a learned potential, on a structure that the potential relaxed and DFT didn't run on La3NbS5 (space group P63/mcm) finished: volume after relaxation with a machine-learning interatomic potential instead of DFT = 21.52 Å^3/atom, formation energy from a machine-learning potential on its own relaxed structure without DFT relaxation = -2.100 eV atom⁻¹, MLIP energy above competing phases (MLIP-relaxed structure, no DFT relaxation) = 136 meV atom⁻¹
a learned potential, on a structure that the potential relaxed and DFT didn't run on Y2AlO6H3 (space group P21) finished: volume after relaxation with a machine-learning interatomic potential instead of DFT = 9.73 Å^3/atom, formation energy from a machine-learning potential on its own relaxed structure without DFT relaxation = -2.722 eV atom⁻¹, MLIP energy above competing phases (MLIP-relaxed structure, no DFT relaxation) = 140 meV atom⁻¹
a learned potential, on a structure that the potential relaxed and DFT didn't run on Ca5Rh6B20 (space group P-3m1) finished: volume after relaxation with a machine-learning interatomic potential instead of DFT = 11.60 Å^3/atom, formation energy from a machine-learning potential on its own relaxed structure without DFT relaxation = -0.290 eV atom⁻¹, MLIP energy above competing phases (MLIP-relaxed structure, no DFT relaxation) = 219 meV atom⁻¹